Calculations on holes in orthorhombic ScSbTe3 (#62) with HSE06+SOC yield a Seebeck coefficient at 300 K and a carrier concentration of 1e+18 cm⁻³ of 494 uV/K, a Seebeck coefficient at 300 K and a carrier concentration of 1e+19 cm⁻³ of 300 uV/K, a Seebeck coefficient at 300 K and a carrier concentration of 1e+20 cm⁻³ of 140 uV/K and a Seebeck coefficient at 300 K and a carrier concentration of 1e+21 cm⁻³ of 25 uV/K.
With r2SCAN+U+rVV10, we obtain for Ba16MgMn7I48 (P-1) (remark: the magnetic order is undecided) a magnetic moment per atom of 0.07 μB per atom.